Q: What does r2SCAN meta-GGA give for Sr2AuZn (P21/m) (+0.75% isotropic strain within the (001) plane)?
A: The longest distance from Zn to its first shell of neighbours is 2.693 Å and the strain normal to the (001) plane is -0.945 %.

Task: estimate the r2SCAN meta-GGA result for Hf4Pt4Zn3Cd (P-1).
Answer: longest distance from Zn to its first shell of neighbours 3.269 Å